Crystal; Space group; Functional; Magnetization M [μB per atom]
CePdIn4; Cmcm; hybrid DFT (HSE06); 0.2
PtV2Se7; C2/m, monoclinic; r2SCAN+rVV10; 0.0
CsMnS3; P-1, triclinic; r2SCAN+rVV10; 0.6
Sr3AsP2; P-62m; DFT (r2SCAN); 0.0